DFT results

Co4Rh5 (space group I4/mmm) | r²SCAN | lightness (L*): 88 | CIE 1976 a* coordinate: 1 | b*: 3 | CIELAB chroma C*: 3
Sr2CaBi2 (space group Ibam) | HSE06 | calculated E_g: 1.04 eV
C14H12N2O8 (space group P-1) | r²SCAN+rVV10 | number of 2p electrons per nitrogen atom in filled states: 3.4 | DOS-weighted average of E − E_VBM over occupied N 2p states: -6.68 eV
LaHO (space group P4/nmm) | r²SCAN (remark: without LO-TO splitting) | highest phonon wavenumber at q = 0 (without LO–TO splitting): 1014 cm⁻¹
Ag2SiS3 (space group C2/c) | r²SCAN | mean Bader atomic volume of silver: 22.7 Å³ | mean Bader atomic volume of silicon: 5.9 Å³ | mean Bader atomic volume of sulfur: 25.7 Å³
Ca3ScAlSb4 (space group P-43n) | r²SCAN | net spin moment: 0.00 Bohr magnetons per atom
Cu2SiS3 (space group Cmc21), +1.5% biaxial strain in the (010) plane | PBEsol | mean atomic volume: 17.4 Å3/atom
Ta2Nb5Co6 (space group R-3m) | r²SCAN | plasma frequency: 2.08 eV | root mean square (RMS) electron velocity on the Fermi surface: 1.57 ×10⁵ m/s | resistivity–mean free path product (ρλ): 19.8 ×10⁻¹⁶ Ω m² | lowest plasma frequency ω_p: 1.77 eV | largest intraband plasma frequency: 2.21 eV | ρλ product along the best axis: 17.4 ×10⁻¹⁶ Ω m²